{"compound": "Sr8Al11SbO24Se2", "space_group": "P-4", "system": "(120)-oriented surface", "method": "DFT (r2SCAN)", "surface formation energy [J m-2]": 1.06}
{"compound": "TaNbMoMn", "space_group": "P4mm", "system": "(110) surface, 11.0 Å film", "method": "DFT (r2SCAN)", "remark": "doubtful: the cells may be in different spin or electronic states, so their differences needn't come from the stated change", "surface formation energy [J m-2]": 2.84}
{"compound": "Zr3S", "space_group": "P4_2/n", "system": "(111)-oriented surface", "method": "DFT (r2SCAN)", "surface formation energy [J m-2]": 1.54}
{"compound": "Si2BP", "space_group": "I-42d", "system": "(213)-oriented surface", "method": "r2SCAN+rVV10", "remark": "may be polar", "surface formation energy [J m-2]": 2.02}
{"compound": "Na6ZnBr8", "space_group": "Fm-3m", "system": "(311)-oriented surface", "method": "r2SCAN+rVV10", "surface formation energy [J m-2]": 0.34}
{"compound": "niobium digermanide (NbGe2)", "space_group": "Cmcm", "system": "(131)-oriented surface", "method": "DFT (r2SCAN)", "surface formation energy [J m-2]": 0.66}
{"compound": "strontium magnesium fluoride (SrMgF4)", "space_group": "Cmc2_1", "system": "(010)-oriented surface", "method": "DFT (r2SCAN)", "surface formation energy [J m-2]": 0.46}
{"compound": "HfZrRuPtSnTe", "space_group": "Pmm2", "system": "(001)-oriented surface", "method": "DFT (r2SCAN)", "remark": "may be polar", "surface formation energy [J m-2]": 1.54}
{"compound": "LaCuTeSe", "space_group": "P2_1/c", "system": "(112)-oriented surface, outermost layer Te (out of La2CuTeSe), subsurface La2CuSe (out of La2CuTeSe) and Se", "method": "r2SCAN+rVV10", "surface formation energy [J m-2]": 0.81}
{"compound": "PdCu5Zn6", "space_group": "P-3m1", "system": "(01-14)-oriented surface", "method": "DFT (r2SCAN)", "surface formation energy [J m-2]": 1.34}
{"compound": "YbCuAs2", "space_group": "P4/nmm", "system": "(100)-oriented surface, film 5.8 angstroms in thickness", "method": "r2SCAN+SOC", "remark": "doubtful: it includes the strain energy of another functional's geometry", "surface formation energy [J m-2]": 1.24}
{"compound": "chalcopyrite-type CuPN2", "system": "(213)-oriented surface", "method": "DFT (r2SCAN)", "remark": "may be polar", "surface formation energy [J m-2]": 1.61}
{"compound": "YPdPtSi2", "space_group": "P4/nmm", "system": "(100)-oriented surface, outermost layer YPdPtSi2, subsurface YPdPtSi2", "method": "DFT (r2SCAN)", "surface formation energy [J m-2]": 1.53}
{"compound": "Co10Ge3O16", "space_group": "R-3m", "system": "(10-14) surface", "method": "DFT (r2SCAN)", "remark": "may be polar", "surface formation energy [J m-2]": 1.08}
{"compound": "Pd2CuAl", "space_group": "Fm-3m", "system": "(331)-oriented surface", "method": "DFT (r2SCAN)", "surface formation energy [J m-2]": 1.68}
{"compound": "SrCd2Sb2", "space_group": "P-3m1", "system": "(0001) surface, ending in Cd over Sb", "method": "r2SCAN+rVV10", "surface formation energy [J m-2]": 0.52}
{"compound": "calcium magnesium pyrophosphate (CaMgP2O7)", "space_group": "P-1", "system": "(001)-oriented surface, outermost layer 2 O, subsurface O", "method": "DFT (r2SCAN)", "surface formation energy [J m-2]": 0.48}
{"compound": "Lu2HgO4", "space_group": "C2/m", "system": "(100)-oriented surface", "method": "DFT (r2SCAN)", "surface formation energy [J m-2]": 0.67}
{"compound": "(NH4)5KTa6Cl20", "space_group": "Cm", "system": "(110) surface", "method": "DFT (r2SCAN)", "surface formation energy [J m-2]": 0.12}
{"compound": "Th2Al2C3", "space_group": "Pnnm", "system": "(100)-oriented surface", "method": "DFT (r2SCAN)", "surface formation energy [J m-2]": 1.57}
{"compound": "CaMg2Ga2N4", "space_group": "Cm", "system": "(010)-oriented surface, outermost layer CaMg2Ga2N4, subsurface CaMg2Ga2N4", "method": "DFT (r2SCAN)", "surface formation energy [J m-2]": 1.72}
{"compound": "FeCo3", "space_group": "Pm-3m", "system": "(221) surface", "method": "DFT (r2SCAN)", "surface formation energy [J m-2]": 2.67}
{"compound": "CsYAgTe3", "space_group": "Cmcm", "system": "(001)-oriented surface", "method": "r2SCAN+rVV10", "surface formation energy [J m-2]": 0.42}
{"compound": "La5AuSn2", "space_group": "Pbam", "system": "(010) surface, 12.8 Å film", "method": "WC", "remark": "doubtful: it includes the strain energy of another functional's geometry", "surface formation energy [J m-2]": 1.06}
{"compound": "BaMg5Tl2", "space_group": "Immm", "system": "(110)-oriented surface", "method": "DFT (r2SCAN)", "surface formation energy [J m-2]": 0.69}
{"compound": "Sc5ZrN4", "space_group": "C2/m", "system": "(100) surface", "method": "DFT (r2SCAN)", "surface formation energy [J m-2]": 1.22}
{"compound": "MgCd2ZnSb4", "space_group": "Pc", "system": "(001)-oriented surface", "method": "DFT (r2SCAN)", "surface formation energy [J m-2]": 0.37}
{"compound": "NbW2", "space_group": "Cmmm", "system": "(100)-oriented surface, film 9.5 angstroms in thickness", "method": "hybrid DFT (HSE06)", "remark": "doubtful: it includes the strain energy of another functional's geometry", "surface formation energy [J m-2]": 3.95}
{"compound": "Zn4SeS3", "space_group": "R3m", "system": "(11-20)-oriented surface", "method": "DFT (r2SCAN)", "surface formation energy [J m-2]": 0.49}
{"compound": "La2Fe2I", "space_group": "P63/mmc", "system": "(10-14) surface, ending in Fe2I over 2 La", "method": "r2SCAN+rVV10", "surface formation energy [J m-2]": 0.98}
{"compound": "CuSbSe", "space_group": "Pmn2_1", "system": "(100)-oriented surface", "method": "r2SCAN+rVV10", "surface formation energy [J m-2]": 0.56}
{"compound": "ScRuGe", "space_group": "P-62m", "system": "(10-11) surface", "method": "DFT (r2SCAN)", "surface formation energy [J m-2]": 1.98}